Sr₃MgSi₂O₈ [#15]
functional: DFT (r2SCAN)
phonon free energy at 50 K: 73 meV atom⁻¹
phonon free energy at 100 K: 72 meV atom⁻¹
phonon free energy at 200 K: 62 meV atom⁻¹
phonon free energy at 298 K: 44 meV atom⁻¹
phonon free energy at 600 K: -43 meV atom⁻¹
phonon free energy at 1000 K: -213 meV atom⁻¹

CaIn [Pm-3m]
functional: DFT (r2SCAN)
phonon free energy at 50 K: 20 meV atom⁻¹
phonon free energy at 100 K: 13 meV atom⁻¹
phonon free energy at 200 K: -16 meV atom⁻¹
phonon free energy at 298 K: -56 meV atom⁻¹
phonon free energy at 600 K: -222 meV atom⁻¹
phonon free energy at 1000 K: -503 meV atom⁻¹